First-principles data

Task: estimate the r2SCAN result for NiAs-type SnCu (at 300 K).
Answer: median free path (heat carriers) 21 nm, median speed (heat carriers) 1.9 km/s and median lifetime (heat carriers) 9.3 ps

Task: estimate the r²SCAN+rVV10 result for Ge2SeS (R3m) (at 300 K).
Answer: median free path (heat carriers) 6.1 nm, median speed (heat carriers) 2.0 km/s and median lifetime (heat carriers) 2.7 ps

Task: estimate the r2SCAN result for SrSi2O5 (Cmce, orthorhombic) (at 300 K).
Answer: median free path (heat carriers) 25 nm, median speed (heat carriers) 3.6 km/s and median lifetime (heat carriers) 7.3 ps

Q: What does r²SCAN+U give for monoclinic FeAsO4 (P21/c) (at 300 K)?
A: The median free path (heat carriers) is 29 nm, the median speed (heat carriers) is 2.8 km/s and the median lifetime (heat carriers) is 9.3 ps.